First-principles data

crystal	symmetry	method	result
Cd2Re2O7	Fd-3m	DFT (r2SCAN)	Fermi-level density of states 0.23 per eV per atom
C13H10I2N2O	C2/c	r²SCAN with spin–orbit coupling	energy separation of the spin-split valence bands 0.00 meV; linear-in-k valence-band spin-splitting parameter 0.00 eV Å; energy separation of the spin-split conduction bands 0.00 meV; linear spin-splitting coefficient of the conduction band 0.00 eV Å
Rb2GeS3	C2/m	r²SCAN+rVV10	√⟨u_a²⟩ of S at 298 K 0.172 Å; rms displacement u_rms of S along [010] at T = 298 K 0.166 Å; rms vibrational amplitude of sulfur in the c direction at 298 K 0.152 Å
NaLi2TcO4	I-42m	DFT (r2SCAN)	principal EFG component Vzz at the Na site 0.94 ×10²¹ V/m²; ηQ(Na) 0.00; magnitude of the Na quadrupole coupling constant 2.37 MHz; max. NQR freq. (Na) 1.18 MHz; principal EFG component Vzz at the Li site 0.24 ×10²¹ V/m²; ηQ(Li) 0.01